{"formula": "La2Ga6Sn", "sg": "P-3m1", "xc": "r2SCAN meta-GGA", "unscreened Drude plasma frequency ħω_p [eV]": 4.66, "unscreened plasma energy (minimum over polarisation directions) [eV]": 4.26, "position of the lowest plasmon resonance [eV]": 13.31, "quasi-static Q_LSPR (−ε_1/ε_2) at 633 nm": 0.38, "solar absorptance of an opaque sample [%]": 32, "luminous transmittance of a 10 nm thick film [%]": 16}
{"formula": "monoclinic cesium copper scandium telluride CsCu2Sc3Te6", "sg": "#12", "xc": "HSE06 hybrid DFT", "calculated bandgap energy [eV]": 0.6}